1. chromium(II,III) fluoride (Cr₂F₅) (space group C2/c), at 300 K: r²SCAN+U frequency ω at which the normalized cumulative κ_L of 100 nm grains reaches 50% 91 cm^-1, frequency ω at which the normalized cumulative κ_L of 100 nm grains reaches 90% 392 cm^-1
2. FeV₂O₆ (space group C2/m), at 600 K: r²SCAN+U frequency ω at which the normalized cumulative κ_L of 100 nm grains reaches 50% 126 cm^-1, frequency ω at which the normalized cumulative κ_L of 100 nm grains reaches 90% 687 cm^-1
3. monoclinic chromium(III) chloride, at 600 K: r²SCAN+U+rVV10 frequency ω at which the normalized cumulative κ_L of 100 nm grains reaches 50% 71 cm^-1, frequency ω at which the normalized cumulative κ_L of 100 nm grains reaches 90% 164 cm^-1
4. Ba3Fe2NbO9 (space group P-3m1), at 300 K: r²SCAN+U frequency ω at which the normalized cumulative κ_L of 100 nm grains reaches 50% 89 cm^-1, frequency ω at which the normalized cumulative κ_L of 100 nm grains reaches 90% 294 cm^-1
5. Ca2Mn2O2SeS (space group Cm), at 300 K: r2SCAN meta-GGA frequency ω at which the normalized cumulative κ_L of 100 nm grains reaches 50% 67 cm^-1, frequency ω at which the normalized cumulative κ_L of 100 nm grains reaches 90% 181 cm^-1
6. cubic holmium oxide, at 300 K: r2SCAN meta-GGA frequency ω at which the normalized cumulative κ_L of 100 nm grains reaches 50% 72 cm^-1, frequency ω at which the normalized cumulative κ_L of 100 nm grains reaches 90% 148 cm^-1
7. SnGeSe₂ (space group Pmn2₁), at 300 K: r²SCAN+rVV10 frequency ω at which the normalized cumulative κ_L of 100 nm grains reaches 50% 51 cm^-1, frequency ω at which the normalized cumulative κ_L of 100 nm grains reaches 90% 111 cm^-1
8. DyMoO4Cl (space group C2/m), at 300 K: r2SCAN meta-GGA frequency ω at which the normalized cumulative κ_L of 100 nm grains reaches 50% 52 cm^-1, frequency ω at which the normalized cumulative κ_L of 100 nm grains reaches 90% 228 cm^-1
9. Mn₂RhSe₄ (space group Cm), at 600 K: r2SCAN meta-GGA frequency ω at which the normalized cumulative κ_L of 100 nm grains reaches 50% 51 cm^-1, frequency ω at which the normalized cumulative κ_L of 100 nm grains reaches 90% 106 cm^-1
10. CaHI (space group P4/nmm), at 600 K: r²SCAN+rVV10 frequency ω at which the normalized cumulative κ_L of 100 nm grains reaches 50% 47 cm^-1, frequency ω at which the normalized cumulative κ_L of 100 nm grains reaches 90% 159 cm^-1
11. Sc4Te5Se (space group C2/m), at 300 K: r²SCAN+rVV10 frequency ω at which the normalized cumulative κ_L of 100 nm grains reaches 50% 52 cm^-1, frequency ω at which the normalized cumulative κ_L of 100 nm grains reaches 90% 128 cm^-1
12. BaGaAlSe₄ (space group P4/nbm), at 300 K: r²SCAN+rVV10 frequency ω at which the normalized cumulative κ_L of 100 nm grains reaches 50% 56 cm^-1, frequency ω at which the normalized cumulative κ_L of 100 nm grains reaches 90% 145 cm^-1
13. magnesium manganite (MgMn₂O₄) (space group Imma), at 600 K: r²SCAN+U frequency ω at which the normalized cumulative κ_L of 100 nm grains reaches 50% 106 cm^-1, frequency ω at which the normalized cumulative κ_L of 100 nm grains reaches 90% 317 cm^-1
14. CuIn₅Se₈ (space group P4̄2m), at 300 K: r²SCAN+rVV10 frequency ω at which the normalized cumulative κ_L of 100 nm grains reaches 50% 37 cm^-1, frequency ω at which the normalized cumulative κ_L of 100 nm grains reaches 90% 68 cm^-1
15. Tl₂SnO₃ (space group Pnma), at 300 K: r2SCAN meta-GGA frequency ω at which the normalized cumulative κ_L of 100 nm grains reaches 50% 88 cm^-1, frequency ω at which the normalized cumulative κ_L of 100 nm grains reaches 90% 235 cm^-1
16. AgCuInGaTe₄ (space group I4̄), at 300 K: r²SCAN+rVV10 frequency ω at which the normalized cumulative κ_L of 100 nm grains reaches 50% 34 cm^-1, frequency ω at which the normalized cumulative κ_L of 100 nm grains reaches 90% 82 cm^-1
17. Mg₂TaVO₆ (space group R3), at 600 K: r²SCAN+U frequency ω at which the normalized cumulative κ_L of 100 nm grains reaches 50% 79 cm^-1, frequency ω at which the normalized cumulative κ_L of 100 nm grains reaches 90% 293 cm^-1
18. La₃BS₆ (space group Cmc2₁), at 600 K: r2SCAN meta-GGA frequency ω at which the normalized cumulative κ_L of 100 nm grains reaches 50% 39 cm^-1, frequency ω at which the normalized cumulative κ_L of 100 nm grains reaches 90% 146 cm^-1
19. CsLuCdTe₃ (space group Cmcm), at 300 K: r²SCAN+rVV10 frequency ω at which the normalized cumulative κ_L of 100 nm grains reaches 50% 34 cm^-1, frequency ω at which the normalized cumulative κ_L of 100 nm grains reaches 90% 87 cm^-1
20. Nb₂₁S₈ (space group I4/m), at 300 K: r2SCAN meta-GGA frequency ω at which the normalized cumulative κ_L of 100 nm grains reaches 50% 95 cm^-1, frequency ω at which the normalized cumulative κ_L of 100 nm grains reaches 90% 154 cm^-1
21. octalithium stannate (Li₈SnO₆) (space group R3̄), at 300 K: r2SCAN meta-GGA frequency ω at which the normalized cumulative κ_L of 100 nm grains reaches 50% 93 cm^-1, frequency ω at which the normalized cumulative κ_L of 100 nm grains reaches 90% 294 cm^-1
22. Tb₇CoI₁₂ (space group R3̄), at 300 K: r²SCAN+rVV10 frequency ω at which the normalized cumulative κ_L of 100 nm grains reaches 50% 22 cm^-1, frequency ω at which the normalized cumulative κ_L of 100 nm grains reaches 90% 81 cm^-1
23. zinc germanium phosphide (ZnGeP₂) (space group P4̄m2), at 600 K: r2SCAN meta-GGA frequency ω at which the normalized cumulative κ_L of 100 nm grains reaches 50% 86 cm^-1, frequency ω at which the normalized cumulative κ_L of 100 nm grains reaches 90% 155 cm^-1
24. BaPdF₄ (space group I4/mcm), at 300 K: r2SCAN meta-GGA frequency ω at which the normalized cumulative κ_L of 100 nm grains reaches 50% 42 cm^-1, frequency ω at which the normalized cumulative κ_L of 100 nm grains reaches 90% 131 cm^-1